Calculated properties

MS-PBEl predicts that CrAg5 (Cmmm) (remark: doubtful: it includes the strain energy of another functional's geometry) has an E_form of 0.1 eV per atom. DFT (r2SCAN) gives Ni2Rh3Pt8 (P-1) an E_form of 0.0 eV per atom. r2SCAN+rVV10 gives CsBiCuCl5 (C2/c) an E_form of -1.4 eV per atom. DFT (r2SCAN) gives Fr3Rh2H9 (P63/mmc) an E_form of -0.3 eV per atom. r2SCAN+rVV10 gives CuAuSn2Se4 (Fmm2) an E_form of -0.2 eV per atom. LAK predicts that IrAl3 (P2/c) (remark: doubtful: it includes the strain energy of another functional's geometry) has an E_form of -0.6 eV per atom. DFT (r2SCAN) predicts that YCuAl (P-62m) has an E_form of -0.5 eV per atom. DFT (r2SCAN) gives ScTi3Zn4 (P4/mmm) an E_form of -0.3 eV per atom. DFT (r2SCAN) gives TmPtGe2 (Immm) an E_form of -0.9 eV per atom. r2SCAN+rVV10 predicts that C30H28S2 (P-1) has an E_form of 0.0 eV per atom. DFT (r2SCAN) gives Y2AgIn (Fm-3m) an E_form of -0.5 eV per atom. r2SCAN+U predicts that Rb3Cu2FeCl9 (C2/m) has an E_form of -1.4 eV per atom. hybrid DFT (HSE06) gives Sc3GaO (Pm-3m) (remark: doubtful: it includes the strain energy of another functional's geometry) an E_form of -1.6 eV per atom. r2SCAN+rVV10 predicts that ScIn5S4 (C2/m) has an E_form of -0.9 eV per atom. hybrid DFT (HSE06) gives BaGa2B2S7 (R32) an E_form of -0.8 eV per atom. hybrid DFT (HSE06) gives Ge17Se3 (Pmma) an E_form of -0.1 eV per atom. DFT (LDA) predicts that In5As4Sb (R-3m) (remark: doubtful: it includes the strain energy of another functional's geometry) has an E_form of -0.1 eV per atom. DFT (r2SCAN) gives LuZn3GaO6 (R3m) an E_form of -2.2 eV per atom. DFT (LDA) gives V2ZrS5Te (P3m1) (remark: doubtful: it includes the strain energy of another functional's geometry) an E_form of -1.0 eV per atom. DFT (r2SCAN) gives SrIrAl4 (Pmma) an E_form of -0.6 eV per atom. r2SCAN+rVV10 gives GeTaF7 (P21/m) an E_form of -3.1 eV per atom. DFT (r2SCAN) predicts that Fe2Rh (Cmcm) has an E_form of -0.2 eV per atom. hybrid DFT (HSE06) gives LiRuO3 (Pnma) (remark: doubtful: it includes the strain energy of another functional's geometry) an E_form of -1.1 eV per atom. DFT (r2SCAN) predicts that a random solid solution of CuAl0.375In0.625Se2 (I-42d) has an E_form of -0.6 eV per atom.